DFT results

Crystal; Symmetry; Functional; Remark; Thermopower S (undoped, T = 300 K) [uV/K]; Thermopower S (undoped, T = 600 K) [uV/K]; Thermopower S (undoped, T = 900 K) [uV/K]
HgCu2SiSe2S2; No. 42; r2SCAN with spin–orbit coupling; The undoped crystal's own electrons and holes change the coefficient by 10 μV/K or more up to 10¹⁸ per cm³ at 600 K and up to 10¹⁹ at 900 K, and the second set's often at heavier doping and lower temperature too. Those values, of which some even have their sign reversed, hang on the gap, and on giving electrons and holes the same relaxation time. r2SCAN usually makes a gap too narrow. HSE06 gives these bands a gap of 1.30 eV; -621; -301; -218